Computed values

| formula | symmetry | theory | result |
|---|---|---|---|
| trigonal ZrSi3C2Ge2 | P3m1 | PBEsol | unit cell volume (Z = 1) 119.3 Å³ |
| rhombohedral AgNiCrF6 | R3 | PBE | cell volume (hexagonal axes) 359.6 Å³; number of formula units Z 3 |
| rhombohedral Cd4Mg3S2Se5 | R3m | r²SCAN | unit cell volume (hexagonal axes, 42 atoms) 887.8 Å³; volume per atom 21.14 Å³ |
| triclinic PdRu2O4 | P-1 | r²SCAN+U | unit-cell volume 84.28 Å³; number of atoms in the cell 7; volume per atom 12.04 Å³ |
| zinc blende magnesium sulfide | - | r²SCAN+rVV10 | unit cell volume (8 atoms) 180.1 Å³ |
| orthorhombic KScZr2O6 | Pmm2 | r²SCAN | unit cell volume 143.9 Å³; number of atoms in the cell 10 |
| rhombohedral Ag3Pt3Te8 | R-3m | r²SCAN+rVV10 | unit-cell volume (hexagonal axes, 42 atoms) 1137 Å³ |
| SnAl2C | R-3m | PBEsol | unit cell volume (hexagonal axes, 12 atoms) 192.2 Å³ |
| orthorhombic LiAgUTe3 | Cmcm | r²SCAN+rVV10 | cell volume (Z = 4) 703.9 Å³ |
| tetragonal ScRh5In4 | P4/mmm | r²SCAN | conventional cell volume (10 atoms) 164.5 Å³ |
| trigonal YSc2S3 | P-3m1 | r²SCAN | unit cell volume (Z = 1) 112.9 Å³ |
| Sc2InGa2N5 | I4mm | HSEsol | unit cell volume 213.2 Å³; number of formula units Z 2; volume per atom 10.66 Å³ |
| trigonal NbCr2Ta3C6 | P3 | SevenNet-0 (machine-learned potential) | cell volume 136.2 Å³; number of formula units Z 1 |
| rhombohedral Ba2MgB6O12 | R-3 | HSE06 | unit cell volume (hexagonal axes, Z = 3) 732.7 Å³ |
| orthorhombic Hg2Zn3S4Se | Imm2 | LDA | volume of the unit cell 430.9 Å³; number of atoms in the cell 20 |
| tetragonal MoBe12 | I4/mmm | r²SCAN | cell volume V 218.1 Å³; number of formula units Z 2 |